DFT results

crystal  symmetry  case  method  remark  result  lab value
zinc-blende BePo  F-43m  temperature: 600, bands: hse06, carriers: electrons, doping: 19  AMSET without the carriers' screening of phonons (r2SCAN's bands fitted to HSE06's, with spin-orbit coupling)  -  mobility of electrons at 600 K by AMSET 140 cm²/(V s); mobility of electrons at 600 K by AMSET along the second-best axis 140 cm²/(V s); share of polar phonons in the pure crystal's scattering of electrons at 600 K 74 %; rate at which polar phonons scatter electrons in the pure crystal at 600 K 24.8 per ps; mobility with 10¹⁹ electrons per cm³ at 600 K by AMSET 81 cm²/(V s); conductivity with 10¹⁹ electrons per cm³ at 600 K by AMSET 129 S/cm  -
O1-nickel(IV) oxide  -  +0.8% uniaxial strain along [1-100]  SevenNet-0+D3(BJ) (machine-learned potential)  -  lowest optical phonon at the zone centre (negative if imaginary) 359.0 cm⁻¹  -
praseodymium zirconate  Fd-3m, #227  -  r2SCAN meta-GGA  -  mean phonon frequency (Pr) 122 cm-1; mean phonon frequency (Zr) 219 cm-1; mean phonon frequency (O) 401 cm-1  -
Rb2SeBr4Cl2  I4/mmm  -  r2SCAN+rVV10  -  field gradient Vzz (Br) 46.6 ×10²¹ V/m²; field gradient's asymmetry (Br) 0.00; quadrupole coupling size (Br) 348 MHz; highest NQR line (Br) 174 MHz; field gradient Vzz (Cl) 21.4 ×10²¹ V/m²; field gradient's asymmetry (Cl) 0.00  -
Cu2CdGeTe3Se  Cm, #8  -  HSE06 hybrid DFT  -  theoretical band gap 0.65 eV  -
AlNOF4  P21  -  HSE06+D3  -  theoretical band gap 4.94 eV  -
Pd2IrTe4  C2/m, #12  -  r2SCAN meta-GGA  -  electrons per atom (filled shells, Te 5p) 4.1; band centre from the Fermi level (filled shells, Te 5p) -3.96 eV  -
NaTl-type LiZn  Fd-3m, #227  -  r2SCAN meta-GGA  -  mean energy of a set of vacancies 0.70 eV  -
VMoTeSe3  P3m1, #156  -  r2SCAN+rVV10  -  site moments (V) 1.11 μB  -
C17H13NOS2  P-1  -  r2SCAN+rVV10  -  nearest neighbours (C–H) 1.08 Å; nearest neighbours (C–O) 1.22 Å; nearest neighbours (C–C) 1.35 Å; nearest neighbours (C–N) 1.36 Å; nearest neighbours (C–S) 1.65 Å  -
CrTeSe4  P2/m  -  r2SCAN+rVV10  -  magnetisation 0.18 T; spin polarisation at Fermi level 24 %  -
α-aluminum(III) oxide  R-3c, #167  zinc substituting for aluminum neighboring hafnium substituting for aluminum  PBE0  -  transition level above valence band (+2/+1) 0.61 eV; transition level above valence band (+1/0) 0.75 eV; transition level above valence band (0/-1) 7.72 eV  -
Na3Sn2TaSe6  C2/m, #12  -  r2SCAN+rVV10  -  mean Bader charge (Na) 0.86 e; mean Bader charge (Sn) 1.01 e; mean Bader charge (Ta) 1.91 e; mean Bader charge (Se) -1.08 e  -
AgBiTeSe  P63mc  -  r2SCAN+rVV10  -  field gradient Vzz (Te) -1.71 ×10²¹ V/m²; field gradient's asymmetry (Te) 0.00; field gradient Vzz (Se) -2.68 ×10²¹ V/m²; field gradient's asymmetry (Se) 0.00  -
P63/mmc Cd(10-11) on F-43m CdS(110)  -  -  r2SCAN+rVV10  this method failed a lab check: work of separation  work of separation 0.68 J/m²  -
Sr5Ti2N6  C2/c, #15  native titanium interstitial  r2SCAN with HSE06 band edges  further charges may be stable  zero phonon line (hole capture at charge +3) 1.59 eV; relaxation energy (hole capture at charge +3) 1.53 eV; mean phonon energy (hole capture at charge +3) 30 meV; classical barrier to nonradiative capture (hole capture at charge +3) 0.00 eV  -
cubic PbS (110)/orthorhombic Ca2SiO4 (100)  -  -  r2SCAN+rVV10  -  work of separation 0.684 J/m²; shortest distance across 2.36 Å; interface dipole 2.27 eV  -
KTP-type RTA  -  -  HSE06 hybrid DFT  -  electronic permittivity 3.26  -
TiSe2I2  C2/m  on the lattice of ZrSe2I2  r2SCAN+D3(BJ)  without LO-TO splitting  top optical phonon 336 cm-1  -
HfPtCuZn  F-43m  -  DFT (PBEsol)  -  lowest optical phonon at the zone centre (negative if imaginary) 100.4 cm⁻¹  -
lead thiohypodiphosphate  P2_1/c, #14  -  r2SCAN meta-GGA  -  energy above hull 0.0 meV/atom; cohesive energy 3.56 eV/atom; density 4.65 g/cm³; formation energy with spin-orbit coupling -0.490 eV/atom  density = 4.8 g/cm³ (monoclinic, single crystal, X-ray)
Bi3NbO7 (001)  C222_1, #20  -  HSE06, as a correction to r2SCAN+rVV10  from the mean of two faces 1.1 eV apart; about 1.3 eV less on a face of like energy  surface ionisation energy by HSE06 5.68 eV; surface electron affinity by HSE06 at the most stable face 2.67 eV  -
Sr2CaGaN3  P4/mmm, #123  -  r2SCAN0  -  theoretical band gap 1.22 eV  -
SiSn  Pmna  Ga substituting for Sn, 1 in 16  r2SCAN+SOC  doubtful: it includes the strain energy of another functional's geometry  substitution energy -0.46 eV  -